Computed values

| compound | symmetry | theory | result |
|---|---|---|---|
| Ni2CoNpO8 | Cmmm | r2SCAN+U | unit cell volume (Z = 2) 252.0 Å³ |
| RuAl2 | Cmcm | optB88-vdW | unit cell volume 169.9 Å³; number of atoms in the cell 12 |